Simulation summary

crystal  space group  system  functional  remark  result
AlN  P42/mnm  O on N's site  r2SCAN with HSE06 band edges  further charges may be stable  (+/-) defect level above the top of the valence band 4.81 eV; (+/-) defect level below the bottom of the conduction band 0.39 eV
hexagonal dysprosium(0001) covered by bcc molybdenum(110)  -  -  r2SCAN+rVV10  -  work of separation 3.55 J m-2; shortest nearest-neighbour distance across the interface 2.80 angstrom; work function of Mo minus that of Dy 1.31 eV
CaAg6Ga4  #187  -  r2SCAN  -  calcium 3d density of states at the Fermi energy per eV per calcium atom 0.52; silver 4d density of states at the Fermi energy per eV per silver atom 0.071; gallium 4s density of states at the Fermi energy per eV per gallium atom 0.066; gallium 4p density of states at the Fermi energy per eV per gallium atom 0.52
delafossite CuAlO2  #166  Cu vacancy, in the growth limit that most favours this defect  r2SCAN with HSE06 band edges  -  ΔHf (EF = E_VBM + Eg/2) 0.23 eV
yavapaiite-type BaGe(PO4)2  -  -  r2SCAN  -  elastic stiffness constant C44 50.2 GPa; elastic stiffness constant C55 45.1 GPa; elastic stiffness constant C66 60.2 GPa; elastic stiffness constant C15 -23.3 GPa; elastic stiffness constant C25 -10.7 GPa; elastic stiffness constant C35 -14.5 GPa
GaGe2SbTe6  #146  -  r2SCAN+rVV10  -  bulk modulus B0 27 GPa
CsHg2(NO3)2  #2  -  r2SCAN  -  density of states at the Fermi energy including spin-orbit interaction 0.04 per eV per atom
Hf4AlC2  #63  -  r2SCAN  -  G 115 GPa; Young modulus 280 GPa; Poisson coefficient 0.22; density 11.4 g cm⁻³; hydrostatic bulk modulus 168 GPa; universal elastic anisotropy (AU) 0.30
Ba2SiTe4  P21/m  -  HSE06 + spin-orbit coupling  -  S_undoped(900 K) with DOS scattering 383 μV K⁻¹
La2SnO5  #55  negative charge carriers (e⁻)  HSE06 + spin-orbit coupling  -  S at carrier concentration 1e+18 cm⁻³ and T = 600 K -475 μV K⁻¹; S at carrier concentration 1e+19 cm⁻³ and T = 600 K -281 μV K⁻¹; S at carrier concentration 1e+20 cm⁻³ and T = 600 K -122 μV K⁻¹
rock-salt InSe  Fm-3m  +1.5% biaxial strain in the (001) plane  vdW-DF3-opt2  -  DOS within ~0.2 eV of EF 0.493 states/eV per atom; mean Fermi velocity ⟨vF⟩ 8.213 10⁵ m/s
Sr3Pd6Ga2  Im-3m  -  r2SCAN  -  reflection dip wavelength λ_dip 480 nm; R_min at the reflectivity dip 42 %
CdBr2  P63mc  sheet, 1 layer  r2SCAN+D3(BJ)  -  energy of cleavage 0.20 J m-2
Sr3Mg11  #71  -  r2SCAN  -  dNN(Mg–Mg) 2.96 angstrom; dNN(Sr–Mg) 3.58 angstrom
BiSc8S4  I4/m  -  r2SCAN  -  elastic stiffness constant C11 111 GPa; elastic stiffness constant C12 65.3 GPa; elastic stiffness constant C13 59.3 GPa; elastic stiffness constant C33 148 GPa; elastic stiffness constant C44 43.0 GPa; elastic stiffness constant C66 31.8 GPa
Cr2SnPoO8  #65  -  HSE06  -  theoretical Eg (direct) 0.27 eV
kutnahorite (CaMn(CO3)2)  -  (0001) facet, terminated by a half-occupied layer of Mn over CO3, from the bulk band edges  r2SCAN+U  -  surface ionization potential (IP) 5.25 eV
gamma-MnO2  #12  T = 600 K  r2SCAN+U  -  median heat-carrier speed in the least thermally conductive direction 3.0 km/s; median lifetime of phonons carrying heat along the worst-conducting direction 11 ps
CdMnGeCl6  #102  -  r2SCAN+U+rVV10  -  ΔE_hull 48 meV/atom; density 3.42 g cm⁻³
YZrSnC  #186  -  rVV10  -  formation enthalpy -0.70 eV per atom
Cr6BC3  #38  -  r2SCAN  -  mean atoms-in-molecules (AIM) charge on Cr 0.97 e; mean atoms-in-molecules (AIM) charge on B -1.18 e; mean atoms-in-molecules (AIM) charge on C -1.55 e
BiZn2VO6  #2  Bi vacancy  r2SCAN with HSE06 band edges  -  zero-phonon line (ZPL) for electron capture at q = -2 1.99 eV; lattice relaxation energy for electron capture by the -2 charge state 1.12 eV; mean energy of the phonons coupled to electron capture by a center of charge -2 36 meV; lower bound on the HR factor for electron capture at charge -2 31.3; classical activation energy for non-radiative electron capture by a centre of charge -2 0.17 eV; PL peak position for radiative electron capture by the -2 charge state 0.87 eV
YVO4  #63  Y self-interstitial  r2SCAN with HSE06 band edges  further charges may be stable  (3+/2+) defect level above the top of the valence band 3.17 eV; (3+/2+) defect level below the bottom of the conduction band 1.70 eV; (2+/+) defect level above the top of the valence band 3.59 eV; (2+/+) defect level below the bottom of the conduction band 1.29 eV
CoAl2TeO8  #65  -  r2SCAN+U  -  elastic stiffness constant C44 146 GPa; elastic stiffness constant C55 153 GPa; elastic stiffness constant C66 64.4 GPa
CoNi3  #139  -  r2SCAN  -  absorptive part of the interband relative permittivity at 0.5 eV 59; absorptive part of the interband relative permittivity at 0.75 eV 48; absorptive part of the interband relative permittivity at 1 eV 33; absorptive part of the interband relative permittivity at 1.25 eV 28; absorptive part of the interband relative permittivity at 1.5 eV 29; absorptive part of the interband relative permittivity at 2 eV 25
LaNiRh2B  #123  -  r2SCAN  -  worst-axis ρ0λ 59.6 ×10⁻¹⁶ Ω m²
CsKO2Cl  #8  -  HSE06  -  volume per atom 27.9 Å3/atom
Pt5Al  #65  Co dopant on a Pt site (site 1 of 3), substituted fraction x = 1/30  r2SCAN+rVV10  doubtful: it includes the strain energy of another functional's geometry  substitution energy -0.30 eV
Ba2FeAs2O6  #12  T = 300 K  r2SCAN+U  -  50% quantile of the κL-weighted phonon frequency distribution 38 cm⁻¹; 90% quantile of the κL-weighted phonon frequency distribution 145 cm⁻¹
Hg3Zn2Te5  R3m  -  PBEsol  -  elastic stiffness coefficient c44 14.95 GPa; Hill-averaged Poisson ratio 0.334; polycrystalline P-wave velocity 3.049 km/s; shear sound speed (polycrystalline) 1.523 km/s; Debye temperature from elastic constants 160.5 K
SrY2Si3O10  #2  La dopant on a Sr site, in the growth limit that most favours this defect  r2SCAN with HSE06 band edges  further charges may be stable  defect formation energy ΔHD,q (q = +1, EF = EV) -4.13 eV; defect formation energy ΔHD,q (q = -1, EF = EV) 7.72 eV
Nb2Co3Al  #123  -  RPA@PBEsol  doubtful: it includes the strain energy of another functional's geometry  formation enthalpy -0.18 eV per atom